{"formula": "BaYGaS4", "sg": "P21/m", "xc": "r2SCAN+rVV10", "E(VB) − E(VB−1) [eV]": 0.31}
{"formula": "ZnZrCl6", "sg": "P-31c", "xc": "r2SCAN+rVV10", "E(VB) − E(VB−1) [eV]": 0.00}
{"formula": "C2HO2Br3", "sg": "C2/c", "xc": "r2SCAN+rVV10", "E(VB) − E(VB−1) [eV]": 0.00}
{"formula": "Bi3ScSe6", "sg": "P21/m", "xc": "r2SCAN+rVV10", "E(VB) − E(VB−1) [eV]": 0.18}
{"formula": "TlCd2InF8", "sg": "P2/m", "xc": "r2SCAN", "E(VB) − E(VB−1) [eV]": 1.91}
{"formula": "AgNb2F11", "sg": "Ibam", "xc": "r2SCAN", "E(VB) − E(VB−1) [eV]": 0.00}
{"formula": "RbLiBeTe2", "sg": "I-4m2", "xc": "r2SCAN+rVV10", "E(VB) − E(VB−1) [eV]": 0.00}
{"formula": "Sr2Mg3H10", "sg": "C2/m", "xc": "r2SCAN", "E(VB) − E(VB−1) [eV]": 0.18}
{"formula": "C14H16O4S", "sg": "P-1", "xc": "r2SCAN+rVV10", "E(VB) − E(VB−1) [eV]": 0.26}
{"formula": "Na5CuO2(CO3)", "sg": "Pmm2", "xc": "r2SCAN", "E(VB) − E(VB−1) [eV]": 0.03}
{"formula": "Na2PmYS4", "sg": "P2/m", "xc": "r2SCAN", "E(VB) − E(VB−1) [eV]": 0.00}
{"formula": "AgInO(SO4)", "sg": "C2/c", "xc": "r2SCAN", "E(VB) − E(VB−1) [eV]": 0.00}
{"formula": "AgBi2Se3F", "sg": "P21/m", "xc": "r2SCAN", "E(VB) − E(VB−1) [eV]": 0.11}
{"formula": "NbOF3 (niobium oxide trifluoride)", "sg": "P212121", "xc": "r2SCAN", "E(VB) − E(VB−1) [eV]": 0.00}
{"formula": "PbPt(SO4)2", "sg": "C2/m", "xc": "r2SCAN", "E(VB) − E(VB−1) [eV]": 0.23}
{"formula": "PbB5O7F3", "sg": "Cmc21", "xc": "r2SCAN", "E(VB) − E(VB−1) [eV]": 0.07}